With PBE, we obtain for Lu3V2MnGe6 (space group Cmmm) a total spin moment of 0.00 μB per formula unit.
With HSE06, we obtain for Mg2MnBr6 (space group R-3, #148) (remark: another spin order may be lower) a total spin moment of 5.00 μB per formula unit.
Calculations on W3Mn (space group Pm-3n, #223) with r2SCAN yield a total spin moment of 0.00 μB per formula unit.
With r2SCAN+rVV10, we obtain for HgCd2SeS2 (space group Cmc21, #36) a total spin moment of 0.00 μB per formula unit.
With HSE06+D3(BJ), we obtain for GdSI (space group Pmmn) (remark: other calculations of this phase find no net moment) a total spin moment of 7.00 μB per formula unit.
Calculations on MnHgCl2 (space group C2/m, #12) with HSE06 yield a total spin moment of 0.00 μB per formula unit.
Calculations on MgNi3Mn4O12 (space group Im-3) with r2SCAN (remark: another spin order may be lower) yield a total spin moment of 6.0 μB per formula unit.
Calculations on KBaFeRhO6 (space group F-43m, #216) with r2SCAN+U yield a total spin moment of 0.00 μB per formula unit.
Calculations on Ba2FePbO6 (space group Fm-3m, #225) with LAK (remark: not the ground state) yield a total spin moment of 4.00 μB per formula unit.
Calculations on ErScO2 (space group R-3m, #166) with HSE06 (remark: another spin order may be lower) yield a total spin moment of 2.72 μB per formula unit.
Calculations on Ru2WO6 (space group P-421m, #113) with r2SCAN (remark: the magnetic order is undecided) yield a total spin moment of 0.97 μB per formula unit.
Calculations on BiHg3Se4Cl (space group P63mc) with r2SCAN+D4 yield a total spin moment of 0.00 μB per formula unit.
Calculations on Pb2Ta2O7 (space group Cmc21) with r2SCAN yield a total spin moment of 0.00 μB per formula unit.
Calculations on HfZr3Ni2 (space group P4mm, #99) with r2SCAN yield a total spin moment of 0.00 μB per formula unit.
Calculations on LiHgI3 (space group Cmc21, #36) with r2SCAN+rVV10 yield a total spin moment of 0.00 μB per formula unit.
With HSE12s, we obtain for Sr3MnFeO7 (space group I4mm) a total spin moment of 7.00 μB per formula unit.
Calculations on Sr4Ca3MnO8 (space group R-3m, #166) with r2SCAN+U yield a total spin moment of 0.00 μB per formula unit.
With r2SCAN, we obtain for LaFeO3 (space group Pm-3m, #221) (remark: another spin order may be lower) a total spin moment of 3.78 μB per formula unit.
Calculations on ErIrSi3 (space group I4mm, #107) with BEEF-vdW (remark: other calculations of this phase find no net moment) yield a total spin moment of 2.47 μB per formula unit.
Calculations on Lu4RuIr (space group P4/mmm, #123) with r2SCAN yield a total spin moment of 0.00 μB per formula unit.
Calculations on TaNb2Ni9 (space group P63mc) with PBE yield a total spin moment of 0.00 μB per formula unit.
With HSE06, we obtain for Cu2ZnGeTe2S2 (space group C2, #5) a total spin moment of 0.00 μB per formula unit.
Calculations on Ho3Mg3RhGa2H (space group Amm2) with r2SCAN (remark: 4f moments left out) yield a total spin moment of 0.00 μB per formula unit.
With PBE, we obtain for Cu3Au-type Ni3Mn a total spin moment of 4.88 μB per formula unit.